First-principles data

According to r²SCAN+rVV10, Zn2(O2)F4 (C2/m) has an O quadrupolar coupling constant CQ (absolute value) of 8.87 MHz and a highest nuclear quadrupole resonance frequency of oxygen of 2.66 MHz.
In the lab, MnWO4 (P2/c) shows a static permittivity of 19.7 (polycrystal, 298 K). At the revPBE+D3 level, MnWO4 (P2/c) (remark: D3 may have made this false) shows a total (electronic + ionic) dielectric constant of 19.7.
According to r²SCAN, Ru2GeP (P21/c) has a spectral position of the reflectivity minimum of 740 nm and a reflectivity at the bottom of the spectral dip of 44 %.
At the GGA-PBEsol level, a (10-10) slab of ZrPdSi (P-62m) (11.4 Å film) shows a specific surface energy of 2.50 J/m2.
According to r²SCAN, Sc2Al (P63/mmc) has a phonon cutoff frequency of 314 cm-1, an average phonon frequency of 191 cm-1, a Debye temperature from the mean phonon frequency of 367 K, a maximum phonon gap of 29 cm-1, a ZPVE of 35.6 meV per atom and a mass-specific isochoric heat capacity at 298 K of 0.592 J/(g K).
According to r²SCAN, Ir3Ge5 (P21/c) has a net magnetization of 0.00 μ_B/atom.
At the HSE06 level, a (100) slab of CaGa2O4 (Pna21) (O (out of 3 O) termination above 2 O (out of 3 O) and CaO, from the bulk band edges) shows a conduction band minimum below the vacuum level of 2.86 eV.
According to r²SCAN+rVV10, RhSF (P3m1) (at 600 K) has a median MFP of heat-carrying phonons of 27 nm, a median heat-carrier speed of 3.3 km s⁻¹ and a median phonon scattering time for heat-carrying modes of 6.9 ps.
According to r²SCAN, SmRu2Si2 (I4/mmm) (remark: 4f levels left out) has a calculated band-gap energy of 0.00 eV.
According to HSE06, Al5Sb3Te3 (Pmm2) has a calculated smallest direct gap of 1.59 eV.
According to r²SCAN+U and HSE06, perovskite TlCrO3 has a total (electronic + ionic) dielectric constant of 22.2.
At the r²SCAN+rVV10 level, P4O7Se (P-1) shows a cell volume per atom of 15.6 Å^3/atom.
At the Boltzmann equation in r²SCAN level, ordered TiNiGe0.5Si0.5 (P-4m2) (temperature: 300) shows a r2SCAN direction-averaged lattice thermal conductivity κL at 300 K of 25.0 W/m·K, a worst-direction phonon thermal conductivity kph at 300 K (Boltzmann transport, r2SCAN) of 24.13 W/m·K, a max/min LTC anisotropy at 300 K (DFT-r2SCAN + BTE) of 1.05, a mean fractional phonon linewidth at T = 300 K from r²SCAN Boltzmann transport calculations of 0.31 % and a r2SCAN BTE coherent share of κ_lat at 300 K of 0.37 %.
At the r²SCAN with spin–orbit coupling level, n-type carriers in Ag2SiF6 (C2/m) shows an absolute Seebeck coefficient S(T = 300 K) at doping level N = 1e+18 cm⁻³ of -419 μV K⁻¹, an absolute Seebeck coefficient S(T = 300 K) at doping level N = 1e+19 cm⁻³ of -227 μV K⁻¹ and an absolute Seebeck coefficient S(T = 300 K) at doping level N = 1e+20 cm⁻³ of -76 μV K⁻¹.
According to HSE06, NaLi3Be4Sb4 (I4mm) has a density of 4.154 g/cm³, an avg. NN distance rNN of 2.677 Å, a unit-cell parameter a of 5.767 Å, a cell length c of 13.63 Å, a mean bond length at the Na site for 9-fold coordination of 3.065 Å and a mean bond length at the Li site for 9-fold coordination of 3.019 Å.
At the HSE06 level, AlGa3Ge4O14 (P1) shows a calculated band-gap energy of 4.93 eV.